Simulation summary

film of F-43m CdS(110) on F-43m GaAs(110) / r2SCAN+rVV10 with dielectric-dependent hybrid r2SCAN band edges / valence offset (film less substrate) -1.64 eV
film of P-31m SrSb<sub>2</sub>O<sub>6</sub>(10-11) on P3<sub>2</sub>21 SiO<sub>2</sub>(10-10) / r2SCAN+rVV10 with HSE06 band edges / valence offset (film less substrate) -0.423 eV / conduction offset (film less substrate) -3.43 eV
film of Pnma Sr<sub>3</sub>SiO(100) on P-3m1 Ba<sub>3</sub>MgNb<sub>2</sub>O<sub>9</sub>(11-20) / r2SCAN+rVV10 with HSE06 band edges / valence offset (film less substrate) 4.18 eV / conduction offset (film less substrate) 0.61 eV
film of Fm-3m LiBr(110) on Fddd InOF(100) / r2SCAN+rVV10 with HSE06 band edges / valence offset (film less substrate) 1.69 eV / conduction offset (film less substrate) 4.68 eV
Pna21 MgGeN2(010) on Cm AlGa3N4(010) [wurtzite (11-20)] / r2SCAN+rVV10 with HSE06 band edges / valence offset (film less substrate) -0.486 eV / conduction offset (film less substrate) -0.0531 eV
film of F-43m SiC(110) on Ia-3d Y<sub>3</sub>Al<sub>5</sub>O<sub>12</sub>(110) / r2SCAN+rVV10 with HSE06 band edges / valence offset (film less substrate) 1.75 eV / conduction offset (film less substrate) -2.27 eV
BaNiO3(11-20)/CaO(100) heterojunction / r2SCAN+rVV10 with HSE06 band edges / valence offset (film less substrate) -1.34 eV / conduction offset (film less substrate) -3.45 eV
film of R-3c CaCO<sub>3</sub>(0001) on Pnma Ca<sub>2</sub>Si(100) / r2SCAN+rVV10 with HSE06 band edges / valence offset (film less substrate) -5.35 eV / conduction offset (film less substrate) 1.11 eV
film of R-3m KErTe<sub>2</sub>(10-14) on C2/c Y<sub>2</sub>SiO<sub>5</sub>(20-1) / r2SCAN+rVV10 with HSE06 band edges (remark: 4f levels left out) / valence offset (film less substrate) 3.25 eV / conduction offset (film less substrate) -1.66 eV
film of P6<sub>3</sub>/mmc K<sub>3</sub>Bi(10-10) on P6<sub>3</sub>mc ZnO(10-10) / r2SCAN+rVV10 with HSE06 band edges / valence offset (film less substrate) 2.56 eV / conduction offset (film less substrate) 0.209 eV
film of I-42d CuAlSe<sub>2</sub>(110) on P-4m2 AlInP<sub>2</sub>(112) [zincblende (110)], fit 2 / r2SCAN+rVV10 with HSE06 band edges (remark: not checked against measurements) / valence offset (film less substrate) -0.02 eV / conduction offset (film less substrate) 0.10 eV
film of I-42d MgGeP<sub>2</sub>(110) on I-42d MgGeAs<sub>2</sub>(110) / r2SCAN+rVV10 with HSE06 band edges (remark: not checked against measurements) / valence offset (film less substrate) -0.54 eV / conduction offset (film less substrate) 0.03 eV
film of I4/mmm Tb<sub>2</sub>O<sub>2</sub>Te(101) on P6<sub>3</sub>/mmc MoSe<sub>2</sub>(0001) / r2SCAN+rVV10 with HSE06 band edges (remark: 4f levels left out) / valence offset (film less substrate) 0.704 eV / conduction offset (film less substrate) 1.07 eV
film of Pn-3m Cu<sub>2</sub>O(110) on Fd-3m ZnGa<sub>2</sub>O<sub>4</sub>(110) / r2SCAN+rVV10 with HSE06 band edges / valence offset (film less substrate) 2.93 eV / conduction offset (film less substrate) 0.459 eV
Fm-3m SrO(100) on F-43m ScNiBi(110) / r2SCAN+rVV10 with HSE06 band edges / valence offset (film less substrate) -3.58 eV / conduction offset (film less substrate) 0.993 eV
film of P-3m1 PtS<sub>2</sub>(0001) on Cmc2<sub>1</sub> Ag<sub>2</sub>GeS<sub>3</sub>(100) / r2SCAN+rVV10 with HSE06 band edges / valence offset (film less substrate) 0.110 eV / conduction offset (film less substrate) -0.311 eV
film of P2<sub>1</sub>2<sub>1</sub>2<sub>1</sub> GeF<sub>2</sub>(011) on P4<sub>2</sub>/mnm MgF<sub>2</sub>(100) / r2SCAN+rVV10 with HSE06 band edges / valence offset (film less substrate) 3.93 eV / conduction offset (film less substrate) -0.561 eV
I-42d AgInS2(101) on I-42d CdSiAs2(101), fit 2 / r2SCAN+rVV10 with dielectric-dependent hybrid r2SCAN band edges (remark: this method missed its lab check) / valence offset (film less substrate) -0.47 eV / conduction offset (film less substrate) -0.25 eV
P63/mmc WS2(0001) on F-43m VFeSb(110) / r2SCAN+rVV10 with HSE06 band edges / valence offset (film less substrate) 0.00271 eV / conduction offset (film less substrate) 0.0618 eV
film of Pnna GeAsSe(001) on F-43m SiC(100) / r2SCAN+rVV10 with HSE06 band edges / valence offset (film less substrate) 0.93 eV / conduction offset (film less substrate) 0.98 eV
film of F-43m ZnTe(110) on Pm-3m CsPbCl<sub>3</sub>(100) / r2SCAN+rVV10 with HSE06 band edges / valence offset (film less substrate) 0.522 eV / conduction offset (film less substrate) 1.00 eV
film of F-43m GaAs(110) on Pnnm FeAs<sub>2</sub>(010) / r2SCAN+rVV10 with HSE06 band edges / valence offset (film less substrate) 0.23 eV / conduction offset (film less substrate) 0.22 eV
film of Pnma SrZrO<sub>3</sub>(001) on Ia-3d Y<sub>3</sub>Al<sub>5</sub>O<sub>12</sub>(110) / r2SCAN+rVV10 with HSE06 band edges / valence offset (film less substrate) 0.48 eV / conduction offset (film less substrate) -0.46 eV
film of F-43m BeTe(110) on F-43m CuBr(110) / r2SCAN+rVV10 with HSE06 band edges (remark: not checked against measurements) / valence offset (film less substrate) 0.67 eV / conduction offset (film less substrate) 0.87 eV
F-43m AlAs(110) on Pm-3m KMgH3(110), fit 2 / r2SCAN+rVV10 with HSE06 band edges / valence offset (film less substrate) 2.23 eV / conduction offset (film less substrate) 0.594 eV
film of I-42d AgInS<sub>2</sub>(110) on Pm-3m TlBr(110) / r2SCAN+rVV10 with HSE06 band edges / valence offset (film less substrate) 0.46 eV
P-4m2 AlInAs2(001) [zincblende (100)] on R3m GeTe(11-20) / r2SCAN+rVV10 with HSE06 band edges / valence offset (film less substrate) -0.84 eV
film of R-3m RbHoO<sub>2</sub>(0001) on I4/m Ba<sub>2</sub>CaWO<sub>6</sub>(101) / r2SCAN+rVV10 with HSE06 band edges (remark: 4f levels left out) / valence offset (film less substrate) 0.02 eV / conduction offset (film less substrate) 0.84 eV
film of I-42d ZnSiAs<sub>2</sub>(110) on P-3m1 CaI<sub>2</sub>(0001) / r2SCAN+rVV10 with HSE06 band edges / valence offset (film less substrate) 1.67 eV / conduction offset (film less substrate) -0.91 eV
film of Pnma GeS(100) on I-42d CuBS<sub>2</sub>(110) / r2SCAN+rVV10 with HSE06 band edges / valence offset (film less substrate) 0.97 eV / conduction offset (film less substrate) -0.08 eV
film of C222<sub>1</sub> Y<sub>3</sub>TaO<sub>7</sub>(100) on Pm-3m SrZrO<sub>3</sub>(110) / r2SCAN+rVV10 with HSE06 band edges / valence offset (film less substrate) 0.209 eV / conduction offset (film less substrate) 0.426 eV
film of P-4m2 AlGaAs<sub>2</sub>(001) [zincblende (100)] on I-42d MgGeP<sub>2</sub>(001) / r2SCAN+rVV10 with HSE06 band edges (remark: not checked against measurements) / valence offset (film less substrate) 0.47 eV / conduction offset (film less substrate) 0.13 eV